Simulation summary

Compound  Space group  Functional  Remark  Total spin moment per formula unit [μB]
Mn3IrN  P-4m2  PBEsol  -  0.00
SnMg$_{4}$O$_{5}$  I4, #79  r²SCAN+rVV10  -  0.00
Bi$_{3}$La$_{5}$Br  P6$_{3}$/mcm, #193  r2SCAN  -  0.00
WO$_{3}$  I4/mcm, #140  PBEsol  -  0.00
Rh$_{2}$MnNa$_{3}$S$_{6}$  C2/m, #12  r2SCAN  -  0.00
α-Na$_{2}$S$_{2}$  P-62m, #189  r²SCAN+rVV10  -  0.00
TcSb$_{2}$O$_{5}$  C2/m, #12  r2SCAN  -  0.00
rhombohedral Cr$_{2}$Se$_{3}$  R-3, #148  r2SCAN  -  6.0
RuNi$_{3}$La$_{4}$  Pmm2, #25  r2SCAN  -  0.00
PbSb  P6$_{3}$/mmc, #194  LDA  -  0.00
Mn$_{2}$MgCl$_{6}$  C2/m, #12  LDA  not the ground state  10.00
CsC$_{2}$N$_{3}$  C2, #5  r²SCAN+rVV10  -  0.00
CdZn$_{2}$Ti$_{3}$  Cmmm, #65  r2SCAN  another spin order may be lower  2.90
K2ZnSb  R3m, rhombohedral  r2SCAN  -  0.00
Cu$_{2}$Li$_{3}$SbO$_{6}$  C2/m, #12  r2SCAN  -  0.00
MoMn$_{2}$O$_{4}$  P4$_{1}$22, #91  r²SCAN+U  -  2.00